Calculated properties

Crystal, Symmetry, System, Method, Result
AlBN2, #8, "biaxial ε∥ = -0.5%, (100) plane", HSE06+BSE, lowest direct exciton binding energy 0.427 eV; lowest bright exciton energy 4.510 eV; refractive index n at 589 nm with electron-hole interaction 2.316
YBiNi2O6, #146, 600 K, r2SCAN+U, median phonon MFP for thermal transport 30 nm; median vg (heat carriers) 2.9 km/s; median relaxation time of heat-carrying phonons 9.1 ps
diamond cubic Si, Fd-3m, As on Si's site next to B on Si's site, r2SCAN meta-GGA, complex binding energy (positive if bound) for As(Si)⁺ + B(Si)⁻ → (As(Si)–B(Si))⁰ 0.35 eV
AgCuZnGeTe4, #82, -, SevenNet-0 (machine-learned potential), polycrystalline shear modulus in the Voigt-Reuss-Hill approximation 9.56 GPa; Young's modulus E in the Hill approximation 26.78 GPa; C11 52.51 GPa; C12 41.20 GPa; C13 40.61 GPa; C33 53.99 GPa